Formula; Symmetry; Functional; Formation energy [eV/atom]
hexagonal CsCu4As2; P6_3/mmc; r2SCAN+rVV10; -0.2
trigonal GaB2N2P; P3m1; PET-OMat-S (machine-learned potential); -0.4